{"formula": "Y12AuTa3O28", "sg": "P2, no. 3", "xc": "r²SCANh", "cell volume (Z = 1) [Å³]": 579.0}
{"formula": "HfTiSi4", "sg": "Amm2", "xc": "SevenNet-l3i5 (machine-learned potential)", "cell volume (12 atoms) [Å³]": 183.8}
{"formula": "TlCoS2", "sg": "R-3m, no. 166", "xc": "r²SCAN+rVV10", "unit cell volume (hexagonal axes, 12 atoms) [Å³]": 236.3, "volume per atom [Å³]": 19.69}
{"formula": "strontium superoxide (SrO4)", "sg": "P2/m, no. 10", "xc": "r2SCAN", "conventional cell volume (5 atoms) [Å³]": 74.20}
{"formula": "Al5N2Sb3", "sg": "Imm2", "xc": "WC", "conventional cell volume (20 atoms) [Å³]": 394.3}
{"formula": "PtCo3Si8", "sg": "Cmmm, no. 65", "xc": "SevenNet-0 (machine-learned potential)", "conventional cell volume (Z = 2) [Å³]": 328.8}
{"formula": "TiAu2", "sg": "P4/nmm", "xc": "LDA", "volume of the unit cell (6 atoms) [Å³]": 97.69}
{"formula": "Ca3ZnO4", "sg": "Imm2, no. 44", "xc": "SCAN", "unit cell volume (16 atoms) [Å³]": 241.7}
{"formula": "Li10Au3Ge3Te2", "sg": "R3m, no. 160", "xc": "r2SCAN", "cell volume (hexagonal axes, Z = 3) [Å³]": 946.1}
{"formula": "Ca2ScCuO6", "sg": "Fm-3m", "xc": "LDA+U", "cell volume [Å³]": 436.2, "number of atoms in the cell": 40, "volume per atom [Å³]": 10.90}
{"formula": "Co3PtAl4", "sg": "Im-3m, no. 229", "xc": "r2SCAN", "cell volume [Å³]": 196.4, "number of formula units Z": 2}
{"formula": "LiSc3", "sg": "Immm, no. 71", "xc": "PBEsol", "volume of the conventional unit cell (8 atoms) [Å³]": 174.3}